First-principles data

TiS (space group P-6m2) by PBEsol+DMFT -> Sommerfeld coefficient γ 0.838 mJ/(mol K²)
Ni3Al2AgCu9 (space group Cm) by PBEsol+DMFT -> Sommerfeld coefficient γ 20.18 mJ/(mol K²)
ReFe₂Al₃ (space group P2/m) by PBEsol+DMFT -> Sommerfeld coefficient γ 26.742 mJ/(mol K²)
Sc₃CoIn₂ (space group P4/mmm) by PBEsol+DMFT -> Sommerfeld coefficient γ 15.996 mJ/(mol K²)
RuBiO4 (space group P21/c) by PBEsol+DMFT -> Sommerfeld coefficient γ 23.934 mJ/(mol K²)
V₂CuSi (space group Ama2) by PBEsol+DMFT -> Sommerfeld coefficient γ 8.956 mJ/(mol K²)
MnGa2SbO8 (space group Cmmm), at 10 GPa by PBEsol+DMFT -> Sommerfeld coefficient γ 16.90 mJ/(mol K²)
NbP4 (space group C2/c) by PBEsol+DMFT -> Sommerfeld coefficient γ 5.730 mJ/(mol K²)
L12 TiPt₃ by PBEsol+DMFT -> Sommerfeld coefficient γ 2.952 mJ/(mol K²)
RuAg₂Cu₃ (space group P3m1), biaxial ε∥ = -1.2%, (0001) plane by PBEsol+DMFT -> Sommerfeld coefficient γ 13.350 mJ/(mol K²)
CaFeMnP2 (space group I-4m2) by PBEsol+DMFT -> Sommerfeld coefficient γ 15.680 mJ/(mol K²)
ZrRu₃B (space group Pm3̄m) by PBEsol+DMFT -> Sommerfeld coefficient γ 5.975 mJ/(mol K²)